compound; space group; case; theory; remark; result
LiHg11Se6Te6; P1; far pair; r2SCAN; -; theoretical gap between filled and empty levels 0.000 eV
orthorhombic Ga6In2As3Sb5; Fmm2; neutral antimony self-interstitial, calculated in a cell of 32 atoms; MS-PBEl; -; theoretical gap between filled and empty levels 0.000 eV
monoclinic SnGeO4; C2/m; neutral vacancy on the germanium sublattice, calculated in a cell of 36 atoms; r2SCAN+rVV10; -; theoretical gap between filled and empty levels 0.552 eV
hexagonal PdZrAs; P63/mmc; hafnium at the zirconium position (site 1 of 2), 1-in-16 replacement; r2SCAN; -; theoretical gap between filled and empty levels 0.000 eV
Ba2CaCr2O6; I4/mmm; neutral Cr vacancy, 44-atom cell; HSE06; -; "theoretical gap between filled and empty levels 1.761 eV; net spin moment of the cell 18 μB; largest spin moment on one atom 2.509 μB"
CaV2O5; P21/m; Li substituting for Ca, 1 in 4; HSE06; -; theoretical gap between filled and empty levels 0.000 eV
orthorhombic AlIn2BSb4; Pmm2; tin at the indium position, 1-in-8 replacement; optB88-vdW; -; theoretical gap between filled and empty levels 0.000 eV
orthorhombic Ga5InP6; Pmm2; neutral vacancy on the phosphorus sublattice (site 2 of 4), calculated in a cell of 24 atoms; PBEsol; -; theoretical gap between filled and empty levels 0.000 eV
Ga2Al2P3As; Cmm2; neutral Al-on-As antisite, 32-atom cell; SCAN; -; theoretical gap between filled and empty levels 0.000 eV
orthorhombic calcium orthostannate; Pbam; rhodium at the calcium position, 1-in-8 replacement; B3LYP; -; "theoretical gap between filled and empty levels 2.925 eV; net spin moment of the cell 3 μB; largest spin moment on one atom 2.355 μB"
monoclinic In7N2P3As2; Cm; tin at the arsenic position (site 1 of 2), x_Sn = 16.7%; HSE06; -; theoretical gap between filled and empty levels 0.000 eV
TiZrI4; -; neutral vacancy on the zirconium sublattice in a sheet, calculated in a cell of 36 atoms; HISS; -; "theoretical gap between filled and empty levels 1.381 eV; net spin moment of the cell 2 μB; largest spin moment on one atom 1.528 μB"
rhombohedral Sb4Te3; R-3m; tantalum at the antimony position (6-fold site), 1-in-16 replacement; HISS; doubtful: the moment doesn't fit the electron count, so bands are partly filled on this k-mesh; "theoretical gap between filled and empty levels 0.000 eV; net spin moment of the cell 2.5 μB; largest spin moment on one atom 1.552 μB"
chalcopyrite zinc silicon arsenide; -; cobalt at the silicon position, 1-in-10 replacement; B3PW91; -; "theoretical gap between filled and empty levels 0.000 eV; net spin moment of the cell 1 μB; largest spin moment on one atom 1.827 μB"
rhombohedral Sc3BSn; R-3m; antimony at the tin position, 1-in-7 replacement; HSE06; -; theoretical gap between filled and empty levels 0.000 eV
orthorhombic SnTiBa2O6; Amm2; neutral copper in an interstitial position, calculated in a cell of 30 atoms; PBEsol; -; theoretical gap between filled and empty levels 0.000 eV
NbTe4; C2/c; -; WC; -; theoretical gap between filled and empty levels 0.000 eV
monoclinic PdPtTe2Se2; Pc; -; HSE06; -; theoretical gap between filled and empty levels 0.000 eV
wurtzite InSb; P63mc; -; r2SCAN; -; theoretical gap between filled and empty levels 0.060 eV
rhombohedral Ga8P5Sb3; R3; -; PBEsol; -; theoretical gap between filled and empty levels 0.000 eV